MACE-MPA-0 (machine-learned potential) gives the (1 0 0) surface plane of ScZr2Co (Pnma) (6.2 Å slab) a surface energy γ of 1.7 J/m2.

DFT (r2SCAN) predicts that the (10-12) surface plane of MnAl2Si (P6_3/mmc) has a surface energy γ of 1.5 J/m2.

r2SCAN+rVV10 predicts that the (1 0 0) surface plane of Ca6HfO8 (Fm-3m) has a surface energy γ of 1.0 J/m2.

DFT (r2SCAN) predicts that the (11-20) surface plane of wurtzite LiCl has a surface energy γ of 0.3 J/m2.